Computed values

Within r2SCAN, Sc$_{2}$HfCu (P4/mmm, tetragonal) (uniaxial strain ε = +0.5% along [001]) is found to have a minimum optical phonon frequency ω$_{min}$ at the Γ point (imaginary modes negative) of 102.6 cm-1.
Within r2SCAN, BaSc$_{2}$As$_{2}$O (P4/mmm, tetragonal) is found to have a DOS at the Fermi level of 0.15 per eV per atom.